DFT results

[DFT (r2SCAN)] Nb8Pd (I4/mmm): density of states at the Fermi level = 0.83 per eV per atom
[DFT (r2SCAN)] RuReO4 (P-421m, No. 113): crystallographic density Dx = 9.11 g cm⁻³, energy relative to competing phases = 78 meV atom⁻¹, energy of cohesion = 5.60 eV/atom, DOS at the Fermi level = 0.32 per eV per atom
[DFT (r2SCAN)] CaMgPtSn (Cmc21): closest Mg–Pt contact distance = 2.71 Å, closest Pt–Sn contact distance = 2.72 Å, closest Ca–Pt contact distance = 2.93 Å
[r2SCAN+rVV10] PtGe (001) deposited on Sr2ZnN2 (001): minimum interfacial distance = 1.89 Å, interface dipole = 3.77 eV
[DFT (r2SCAN)] BaNiGa4 (Pmma, No. 51): worst-axis resistivity scaling figure of merit ρ0 × λ = 21.8 ×10⁻¹⁶ Ω m²
[DFT (r2SCAN)] La2CuAu3 (Fmmm, No. 69): R at λ = 450 nm = 47 %, R at λ = 550 nm = 45 %, R at λ = 633 nm = 68 %, R at λ = 650 nm = 71 %
[G0W0 from r2SCAN (with r2SCAN's spin-orbit coupling added)] LiInSe2 (Pna21): computed lowest direct energy gap at the G0W0 level including spin–orbit interaction = 3.05 eV, lowest direct bandgap relative to the fundamental bandgap (one-shot GW with spin-orbit interaction) = 0.00 eV
[DFT (r2SCAN)] Mn2BN (P63/mmc): formation energy from the elements = -0.1 eV/atom